First-principles data

formula & symmetry & functional & result \\
\hline
tetragonal MgSnSe$_{2}$ & P4/mmm & GGA-PBEsol & volume of the unit cell 96.79 Å³; number of formula units Z 1; volume per atom 24.20 Å³ \\
Sr₃HfRuO₇ & I4mm, no. 107 & MACE-MPA-0 (machine-learned potential) & unit cell volume 342.6 Å³; number of formula units Z 2 \\
Y2CoSi & P21/m & r²SCAN & unit cell volume (8 atoms) 172.4 Å³ \\
BaAg2IrF8 & P2/m & r²SCAN & unit cell volume 187.9 Å³; number of atoms in the cell 12 \\
monoclinic SICl$_{2}$ & C2/m & r2SCAN+rVV10 & unit cell volume 531.2 Å³; number of atoms in the cell 16; volume per atom 33.20 Å³ \\
ZnCd3Se4 & P-43m & AM05 & cell volume 213.3 Å³; number of formula units Z 1 \\
cubic Ti$_{3}$W & Pm-3n & EAM (force field) & unit-cell volume 144.4 Å³; number of atoms in the cell 8 \\
LaBiGeO₅ & Pbca, no. 61 & r²SCAN & unit cell volume 994.6 Å³; number of formula units Z 8 \\
B2 HfRu & - & GGA-PBEsol & unit-cell volume (2 atoms) 32.85 Å³; volume per atom 16.42 Å³ \\
NbVNi12In2 & I4/mmm & r²SCAN & unit cell volume 384.9 Å³; number of formula units Z 2 \\
tetragonal Cs$_{2}$Ag$_{2}$BrCl$_{5}$ & I4mm & HSEsol & unit cell volume 572.4 Å³; number of formula units Z 2 \\
rhombohedral Lu$_{2}$BiTe & R-3m & HSE06 & unit-cell volume (hexagonal axes) 344.7 Å³; number of formula units Z 3 \\
CaGa2S4 & Cccm & r²SCAN & volume of the conventional unit cell 621.0 Å³; number of atoms in the cell 28 \\
trigonal RuMoCN & P3m1 & GGA-PBEsol & cell volume 78.71 Å³; number of formula units Z 2 \\
monoclinic Sr$_{2}$MnN$_{2}$O$_{8}$ & C2/m & r²SCAN & unit cell volume 348.2 Å³; number of formula units Z 2; volume per atom 13.39 Å³ \\
orthorhombic Mg$_{3}$WN$_{4}$ & Fmm2 & HSE06 & conventional cell volume 331.5 Å³; number of atoms in the cell 32 \\